Formula, Symmetry, Case, Method, Remark, Result
BaAgP(10-12) with an InAs(110) overlayer, -, -, r2SCAN+rVV10, -, work of separation per unit area 1.11 J/m2; minimum interfacial distance 2.56 Å; interfacial dipole energy 1.53 eV
Fe3NbNi12, #123, -, r2SCAN, -, Fermi-level density of states 0.56 per eV per atom
Sr3(BO3)P, P63/mmc, "B vacancy, in the growth that favours it most", r2SCAN with HSE06 band edges, further charges may be stable, formation energy with the Fermi level at midgap 6.64 eV
Ni2Ge (dinickel germanide), #129, "(001) biaxial strain, ε = +2%", r2SCAN, -, lattice strain Δd/d0 of the (001) planes -1.627 %